Task: estimate the DFT-r2SCAN result for Mo$_3$Ta (space group #11).
Answer: states at Fermi level with spin-orbit coupling 0.39 per eV per atom

Task: estimate the r²SCAN+rVV10 with HSE06 band edges result for O substituting for P ($\mathrm{O_{P}}$) in AlGePSr$_2$ (space group #11) (Δμ at the growth limit of lowest defect ΔH$_f$).
Answer: formation energy with Fermi level in mid gap 0.46 eV

Q: What does GW (G₀W₀@HSE06) give for scheelite-type yttrium chromate(V)?
A: The calculated least direct gap is 2.76 eV, the quasiparticle weight at valence top is 0.75 and the quasiparticle weight at conduction bottom is 0.76.

Q: What does DFT-HSE06 give for Zr substituting for Sm ($\mathrm{Zr_{Sm}}$) in C$_2$CsO$_6$Sm (space group #15) (remark: 4f levels left out)?
A: The transition level above valence band (+1/0) is 4.30 eV and the transition level below conduction band (+1/0) is 1.74 eV.